DFT results

Q: What does r²SCAN+rVV10 give for Rb3YCl6 (rubidium yttrium chloride) [Fm-3m]?
A: The conventional cell volume is 1432 Å³, the number of formula units Z is 4 and the volume per atom is 35.80 Å³.

Q: What does rSCAN give for beta-LiAl [Fd-3m]?
A: The conventional cell volume is 255.5 Å³ and the number of atoms in the cell is 16.

Q: What does PET-MAD-S 1.6 (machine-learned potential) give for Mg5 S1 Se1 Te3 [R3m]?
A: The conventional cell volume (hexagonal axes) is 892.9 Å³ and the number of atoms in the cell is 30.

Q: What does r²SCAN+rVV10 give for In2 Na1 P1 Se2 [I-4m2]?
A: The conventional cell volume is 342.1 Å³ and the number of formula units Z is 2.

Task: estimate the r2SCAN result for Pb4Lu2O7 (lead lutetium oxide) [Iba2].
Answer: conventional cell volume 971.4 Å³ and number of atoms in the cell 52

Q: What does PBEsol give for L12 YPt3 [Pm-3m]?
A: The conventional cell volume (Z = 1) is 66.94 Å³.

Task: estimate the r²SCAN+rVV10 result for BaPbO3 (barium lead oxide) [Pnma].
Answer: conventional cell volume 344.2 Å³, number of atoms in the cell 20 and volume per atom 17.21 Å³

Q: What does CHGNet 0.3.0 (machine-learned potential) give for antiperovskite La3InN [Pm-3m]?
A: The conventional cell volume is 136.8 Å³, the number of atoms in the cell is 5 and the volume per atom is 27.36 Å³.

Task: estimate the PET-OMat-S (machine-learned potential) result for Ta5Ge3 (tantalum germanide) [I4/mcm].
Answer: conventional cell volume (32 atoms) 537.8 Å³

Q: What does r2SCAN give for Bi6Cr2O15 (bismuth chromium oxide) [Ccc2]?
A: The conventional cell volume (92 atoms) is 1470 Å³.

Task: estimate the r2SCAN result for the Ca-Ag-Ga compound Ca2AgGa5 [Cmcm].
Answer: conventional cell volume 657.0 Å³ and number of formula units Z 4

Task: estimate the r2SCAN result for the La-Pd-In compound La5Pd2In [I4/mcm].
Answer: conventional cell volume 959.4 Å³ and number of formula units Z 4